1. C12H9ClN2O in P-1: r2SCAN+rVV10 me* at 5° from [01−1] 2.7 m₀, me* at 27° from [1−1−1] 4.5 m₀, me* at 24° from [110] 6.0 m₀